First-principles data

cubic Au(111) on a trigonal Ag$_2$BaS$_2$(0001) substrate was studied in r2SCAN+rVV10, where its shortest interatomic distance across the interface equals 2.70 Å and its interface dipole Δ equals 0.519 eV.
Within r2SCAN+rVV10, cubic Au(110) on an orthorhombic MoO$_3$(100) substrate is found to have a shortest interatomic distance across the interface of 2.27 Å and an interface dipole Δ of -1.59 eV.
P63/mmc Tb(0001) on Fm-3m GeTe(111) was studied in r2SCAN+rVV10, where its shortest interatomic distance across the interface equals 2.87 Å and its interface dipole Δ equals -0.97 eV.
Within r2SCAN+rVV10, cubic Nb(110) on a monoclinic LaVO$_4$(010) substrate is found to have a shortest interatomic distance across the interface of 2.13 Å and an interface dipole Δ of 0.930 eV.
Pm-3m LaZn(110) on P-4m2 Si3Ge(112) [diamond structure (110)] was studied in r2SCAN+rVV10, where its shortest interatomic distance across the interface equals 2.58 Å and its interface dipole Δ equals -1.55 eV.
Fm-3m NiSi2(110) on Fd-3m Ca2Ta2O7(110) was studied in r2SCAN+rVV10, where its shortest interatomic distance across the interface equals 1.72 Å and its interface dipole Δ equals 0.803 eV.
Within r2SCAN+rVV10, orthorhombic RuB$_2$(110) on a tetragonal K$_2$MgH$_4$(001) substrate is found to have a shortest interatomic distance across the interface of 3.02 Å and an interface dipole Δ of 1.96 eV.
cubic Ta(110) on a monoclinic SrSiO$_3$(11$\bar{1}$) substrate was studied in r2SCAN+rVV10, where its shortest interatomic distance across the interface equals 2.04 Å and its interface dipole Δ equals 1.73 eV.
Within r2SCAN+rVV10, cubic FeCo(110) on a trigonal Si$_3$N$_4$(10$\bar{1}$0) substrate is found to have a shortest interatomic distance across the interface of 1.95 Å and an interface dipole Δ of 0.322 eV.
P-31m Ta2N(10-10) on Pmc21 ScAlN2(010) [wurtzite (10-10)] was studied in r2SCAN+rVV10, where its shortest interatomic distance across the interface equals 2.03 Å and its interface dipole Δ equals 2.00 eV.
Within r2SCAN+rVV10, Pnma Ni2Si(100) on I41/a SrZnF4(112) is found to have a shortest interatomic distance across the interface of 1.90 Å and an interface dipole Δ of 0.50 eV.
R3m NiS(10-11) on Cmc21 Si2N2O(010) was studied in r2SCAN+rVV10, where its shortest interatomic distance across the interface equals 1.91 Å and its interface dipole Δ equals -0.545 eV.
Within r2SCAN+rVV10, Im-3m Nb(111) on R-3c Al2O3(0001) is found to have a shortest interatomic distance across the interface of 2.31 Å and an interface dipole Δ of 0.709 eV.
Within r2SCAN+rVV10, orthorhombic ZrPtGe(100) on a SiO$_2$(001) [P4$_1$2$_1$2] substrate is found to have a shortest interatomic distance across the interface of 1.96 Å.
Within r2SCAN+rVV10, orthorhombic Cs$_2$S$_3$(010) on a tetragonal Cu$_2$ZnSnS$_4$(100) substrate, fit 2 is found to have a shortest interatomic distance across the interface of 2.17 Å.
cubic Cu$_3$TaSe$_4$(110) on a tetragonal ScVO$_4$(101) substrate was studied in r2SCAN+rVV10, where its shortest interatomic distance across the interface equals 1.91 Å.
orthorhombic YSi(010) on a cubic Bi$_{12}$GeO$_{20}$(110) substrate was studied in r2SCAN+rVV10, where its shortest interatomic distance across the interface equals 2.12 Å and its interface dipole Δ equals -0.778 eV.
cubic Au(111) on a hexagonal MgTe(10$\bar{1}$0) substrate was studied in r2SCAN+rVV10, where its shortest interatomic distance across the interface equals 2.66 Å and its interface dipole Δ equals 0.317 eV.
hexagonal NbGe$_2$(10$\bar{1}$0) on an orthorhombic Sr$_2$Ta$_2$O$_7$(010) substrate was studied in r2SCAN+rVV10, where its shortest interatomic distance across the interface equals 2.24 Å and its interface dipole Δ equals 0.63 eV.
I4/mcm Ta2Ni(211) on C2/c Ta2O5(110) was studied in r2SCAN+rVV10, where its shortest interatomic distance across the interface equals 2.01 Å and its interface dipole Δ equals 0.83 eV.
Within r2SCAN+rVV10, orthorhombic YSi(111) on a cubic Si(110) substrate is found to have a shortest interatomic distance across the interface of 2.42 Å and an interface dipole Δ of -1.50 eV.
cubic Ag(100) on a monoclinic Bi$_2$O$_3$(010) substrate was studied in r2SCAN+rVV10, where its shortest interatomic distance across the interface equals 2.29 Å and its interface dipole Δ equals 0.72 eV.
Within r2SCAN+rVV10, P63/mmc Lu(0001) on P-6m2 InSe(0001) is found to have a shortest interatomic distance across the interface of 2.58 Å and an interface dipole Δ of -1.75 eV.
Within r2SCAN+rVV10, hexagonal La$_{10}$Si$_8$O$_3$(10$\bar{1}$0) on a rhombohedral BaTiF$_6$(01$\bar{1}$2) substrate is found to have a shortest interatomic distance across the interface of 2.37 Å and an interface dipole Δ of -1.70 eV.